DFT results

HSE06 predicts that KTlY2Hg2Te6 (Pmmn, no. 59) has a calculated least direct gap of 1.75 eV and a calculated band gap with spin-orbit coupling of 1.45 eV.

r2SCAN+rVV10 with HSE06 band edges predicts that a CrO2(110) [P42/mnm]/PbS(100) [Fm-3m] stack (remark: this method failed a lab check: a barrier's change between two metals on one substrate) has a hole barrier of -0.11 eV.

r2SCAN predicts that Y5In4Ga (P4/mmm, no. 123) has an interband ε2 (0.5 eV) of 21, an interband ε2 (0.75 eV) of 29, an interband ε2 (1 eV) of 36, an interband ε2 (1.25 eV) of 39, an interband ε2 (1.5 eV) of 32 and an interband ε2 (2 eV) of 26.

r2SCAN predicts that K2SeCl2Br4 (I4/m, no. 87) (remark: doubtful) has a hole mass (harmonic mean over directions) of 1.306 m_e.

r2SCAN predicts that PbBi2CdO6 (R3, no. 146) (at 300 K) has a lattice thermal conductivity within one 100 nm grain (a) of 2.2 W/(m K), a lattice thermal conductivity within one 100 nm grain (b) of 2.2 W/(m K) and a lattice thermal conductivity within one 100 nm grain (c) of 1.9 W/(m K).

r2SCAN predicts that LaHfNbN3 (P21/m, no. 11) has an absorption of a small sphere in water (400 to 700 nm) of 13 μm²/μm³ and an absorption of a small sphere in water (700 to 1350 nm) of 7.5 μm²/μm³.

the RPA on formation and cohesion (on r2SCAN's orbitals) predicts that MoCoB (Pnma, no. 62) has a cohesive energy by the RPA of 5.79 eV per atom.

r2SCAN predicts that Sc(BF4)3 (P63/m, no. 176) has a volume of 11.1 Å³/atom.

r2SCAN gives UNpFeIr (F-43m, no. 216) a states at the Fermi level of 0.49 per eV per atom.

r2SCAN+rVV10 predicts that NaTlCaBr4 (Imma, no. 74) has an electron effective mass of 0.82 m_e.

r2SCAN+U gives Ac3CoO6 (Cmc21, no. 36) an effective density of valence states at 300 K of 3.1e+20 per cm³, a distance to the next valence band of its spin of 0.00 eV and a distance to the valence top of the other spin of 0.31 eV.

an estimate of Ce³⁺'s light (r2SCAN+U ΔSCF and a learned potential's force constants) gives CaAl2O4 (P21/m) an estimated Stokes shift of Ce³⁺ of 0.26 eV and an estimated width of each of Ce³⁺'s two emission bands at 300 K of 224 meV.

LDA predicts that the (100) facet of Zr2TiGeO8 (Cmmm, no. 65) (9.9 Å film) has a calculated smallest direct gap of 1.068 eV.

r2SCAN gives Al7GaC2O8 (Cm) (remark: doubtful) a hole mass (harmonic mean over directions) of 5.899 m_e.

r2SCAN predicts that SrAl2Sn2 (P-3m1, no. 164) has a states at Fermi level with spin-orbit coupling of 0.14 per eV per atom.

r2SCAN gives Fe3Ge (Pm-3m) (at 600 K) (remark: metallic, and in good metals electrons carry most of the heat; by PBEsol, their part is 31 W/(m K) at 300 K; the lattice part leaves out scattering by electrons, so may be too high) a lattice thermal conductivity of 6.6 W/(m K), an isotopically pure lattice thermal conductivity of 6.7 W/(m K), a lattice thermal conductivity in 100 nm grains of 6.1 W/(m K), a lattice thermal diffusivity of 2.0 mm²/s, an isochoric heat capacity of 3.30 MJ/(m³ K) and a heat capacity weighted anharmonic linewidth percent of frequency of 2.1.

r2SCAN+rVV10 gives BaAl2Br8 (P2/c) a field gradient Vzz (Ba) of 4.02 ×10²¹ V/m², a field gradient's asymmetry (Ba) of 0.69, a quadrupole coupling size (Ba) of 22.9 MHz, a highest NQR line (Ba) of 12.3 MHz, a field gradient Vzz (Al) of -0.26 ×10²¹ V/m² and a field gradient's asymmetry (Al) of 0.54.

phonons at Γ and the response to a field (r2SCAN) gives Ga2AlN3 (Cmc21) (temperature: 600, bands: hse06, carriers: holes, doping: 19) a static permittivity, as AMSET was given it of 9.3 and a polar phonon's effective energy of 96 meV.

r2SCAN gives Ca5MgGa6 (Immm, no. 71) a mean Bader basin volume (Ca) of 14.9 Å³, a mean Bader basin volume (Mg) of 7.0 Å³ and a mean Bader basin volume (Ga) of 32.7 Å³.

HSE06 gives Sr2La2CuTi3O12 (P4/mmm, no. 123) a sizes of the largest moments within atomic spheres (Cu) of 0.67 μB.

diffusion Monte Carlo on cohesion (with LDA's fixed nodes) gives FeOCl-type zirconium nitride bromide a cohesive energy by diffusion Monte Carlo of 6.02 eV per atom.

r2SCAN+DMFT at 600 K with a fixed double counting, paramagnetic predicts that Ti2FePd (Fm-3m) (double counting: fixed, bands: r2scan, kelvin: 600) has a paramagnet's gap by DMFT of 0.0 eV, a mass enhancement by DMFT of 1.20, an electronic heat capacity coefficient γ by DMFT, per formula unit of 11.7 mJ/(mol K²), a paramagnet's largest lasting local moment along one axis by DMFT of 0.21 μB and a largest instantaneous local moment along one axis by DMFT of 1.73 μB.

r2SCAN+rVV10 gives Cs2Pd3ThS6 (Fmmm, no. 69) a calculated band gap of 1.50 eV.

r2SCAN predicts that SrCu4Zn8 (I4/mmm, no. 139) has a resistivity times mean free path along worst axis of 13.2 ×10⁻¹⁶ Ω m².

r2SCAN+rVV10 predicts that Pnma LaFeO3(100) on F-43m GaAs(110) has a work of separation of 1.39 J/m², a shortest distance across of 1.95 Å and an interface dipole of -1.40 eV.

r2SCAN gives LaCu6Ag6 (Immm, no. 71) a volume of 16.0 Å³/atom.

r2SCAN+U gives Fe5P6TeO24 (P1, no. 1) an elastic constant (C24) of -17.4 GPa, an elastic constant (C25) of -7.3 GPa, an elastic constant (C26) of -23.7 GPa, an elastic constant (C34) of -9.2 GPa, an elastic constant (C35) of -16.3 GPa and an elastic constant (C36) of -14.1 GPa.

r2SCAN gives FeIr8 (I4/mmm, no. 139) a mean Bader charge (Fe) of 0.84 e and a mean Bader charge (Ir) of -0.11 e.

r2SCAN with HSE06 band edges predicts that interstitial Tb in TbTaO4 (C2/c) (in the growth that favours it most) (remark: further charges may be stable) has a formation energy with Fermi level at valence band top (charge +3) of -6.02 eV, a formation energy with Fermi level at valence band top (charge +2) of -2.31 eV, a formation energy with Fermi level at valence band top (charge +1) of 1.76 eV and a formation energy with Fermi level at valence band top (charge 0) of 6.49 eV.

WC predicts that GaAlSe3 (Cc, no. 9) has a hole mass (harmonic mean over directions) of 1.022 m_e.

MACE-MPA-0+D3(BJ) (machine-learned potential) predicts that a sheet of ZrSn3S7Se (Pm) (2 layers) has a cleavage energy of 0.38 J/m2.

r2SCAN+U gives CuPdF4 (P21/c, no. 14) a mean Bader basin volume (Cu) of 10.3 Å³, a mean Bader basin volume (Pd) of 16.1 Å³ and a mean Bader basin volume (F) of 12.9 Å³.